Simulation summary

r²SCAN gives monoclinic SrBeNpN₃ (P2₁/m) a Vzz(Sr) of -5.17 ×10²¹ V/m², an electric field gradient asymmetry η at the strontium nucleus of 0.20, a Sr quadrupolar coupling constant CQ (absolute value) of 38.1 MHz, a max. NQR freq. (Sr) of 6.34 MHz, a Vzz(Be) of -0.62 ×10²¹ V/m² and an electric field gradient asymmetry η at the beryllium nucleus of 0.13.